formula; space group; theory; result
NpCuSbO; P4/nmm; DFT-PBEsol; "volume of the conventional unit cell 136.4 Å³; number of atoms in the cell 8; volume per atom 17.05 Å³"
tetragonal NbWMo2Si8; P4/mmm, no. 123; DFT-PBEsol; "volume of the conventional unit cell 162.9 Å³; number of atoms in the cell 12"
orthorhombic CsLa3O5; Pnma, no. 62; DFT-HSE06; volume of the conventional unit cell (Z = 4) 768.6 Å³
rhombohedral In2CTe; R3m, no. 160; DFT-PBEsol; "volume of the conventional unit cell (hexagonal axes, Z = 3) 291.8 Å³; volume per atom 24.32 Å³"